Computed values

According to optB86b-vdW, HgGaAlTe2SSe (P1) has a m_h* (harmonic average over directions) of 0.273 m₀.

According to AM05, Li4Cl2IBr (I-4) (remark: doubtful) has a m_h* (harmonic average over directions) of 2.009 m₀.

According to PBEsol, TaO2 (I41/a) has a m_h* (harmonic average over directions) of 1.615 m₀.

At the r2SCAN level, BaSr2CaS4 (Cmmm) (-3% biaxial strain in (001), no Poisson relaxation) shows a m_h* (harmonic average over directions) of 0.558 m₀, an energy relative to the unstrained structure of 21.57 meV/atom and a direction-averaged in-plane stress σ_ip (positive for tension) of -4.345 GPa.